{"formula": "Ta2NbN3", "sg": "P63/mmc", "xc": "DFT-PBEsol", "unit-cell volume (12 atoms) [Å³]": 127.2, "volume per atom [Å³]": 10.60}
{"formula": "LaB2", "sg": "P6/mmm", "xc": "PET-OMat-S (machine-learned potential)", "unit-cell volume (Z = 1) [Å³]": 41.15}
{"formula": "B2 IrAl", "xc": "DFT-PBEsol", "unit-cell volume (2 atoms) [Å³]": 26.80}
{"formula": "TiTa2AgZnSn2Ge", "sg": "I4", "xc": "DFT (r2SCAN)", "unit-cell volume (Z = 20) [Å³]": 2947}
{"formula": "CuMg30FeO32", "sg": "P4/mmm", "xc": "r²SCAN+U", "unit-cell volume (Z = 1) [Å³]": 597.1, "volume per atom [Å³]": 9.330}
{"formula": "ScBN2", "sg": "Cm", "xc": "CHGNet 0.3.0 (machine-learned potential)", "unit-cell volume (Z = 6) [Å³]": 234.1}
{"formula": "LiCaZrAu", "sg": "F-43m", "xc": "DFT-PBEsol", "unit-cell volume (16 atoms) [Å³]": 331.5}
{"formula": "cesium aluminum molybdate", "sg": "P-3m1", "xc": "DFT-PBE", "unit-cell volume (12 atoms) [Å³]": 231.0}
{"formula": "Ba2CaSrNb2O9", "sg": "P-3m1", "xc": "AM05", "unit-cell volume (Z = 1) [Å³]": 232.5}
{"formula": "Co3Ga2Ge2", "sg": "Immm", "xc": "DFT-PBEsol", "unit-cell volume [Å³]": 179.4, "number of formula units Z": 2}
{"formula": "Mg2GaAl3", "sg": "R-3m", "xc": "DFT (r2SCAN)", "unit-cell volume (hexagonal axes) [Å³]": 328.0, "number of formula units Z": 3}
{"formula": "UMnSbN", "sg": "P4/nmm", "xc": "r²SCAN+rVV10", "unit-cell volume (8 atoms) [Å³]": 151.5}
{"formula": "barium monoaluminate", "sg": "P6322", "xc": "DFT (r2SCAN)", "unit-cell volume (Z = 2) [Å³]": 208.6}
{"formula": "CaZn", "sg": "Cmcm", "xc": "optB88-vdW", "unit-cell volume (8 atoms) [Å³]": 198.4}
{"formula": "Li2P2S6", "sg": "C2/m", "xc": "r²SCAN+D4", "unit-cell volume (Z = 2) [Å³]": 410.6}
{"formula": "MgZn4Se5", "sg": "R3m", "xc": "PET-OMAD-S+D3(BJ) (machine-learned potential)", "unit-cell volume (hexagonal axes) [Å³]": 670.3, "number of atoms in the cell": 30}
{"formula": "CoNi2", "sg": "P-3m1", "xc": "DFT-PBEsol", "unit-cell volume (3 atoms) [Å³]": 31.12}
{"formula": "Ti4PbSb", "sg": "P-6m2", "xc": "mBEEF", "unit-cell volume (Z = 1) [Å³]": 109.6}
{"formula": "Nd3BeAlS7", "sg": "P63", "xc": "DFT (r2SCAN)", "unit-cell volume (24 atoms) [Å³]": 533.3}
{"formula": "AgHg2InS4", "sg": "Cm", "xc": "PET-OMat-S (machine-learned potential)", "unit-cell volume [Å³]": 418.6, "number of atoms in the cell": 16, "volume per atom [Å³]": 26.16}
{"formula": "Hg2Zn2(SO4)3", "sg": "C2/c", "xc": "r²SCAN+rVV10", "unit-cell volume (Z = 4) [Å³]": 997.1}
{"formula": "B2 MnPd", "sg": "Pm-3m", "xc": "DFT (r2SCAN)", "unit-cell volume (Z = 1) [Å³]": 30.04}
{"formula": "lutetium tantalate", "sg": "I41/a", "xc": "r²SCAN+U", "unit-cell volume [Å³]": 284.4, "number of formula units Z": 4, "volume per atom [Å³]": 11.85}
{"formula": "MnP-type iridium monosilicide", "sg": "Pnma", "xc": "optB88-vdW", "unit-cell volume [Å³]": 117.3, "number of atoms in the cell": 8}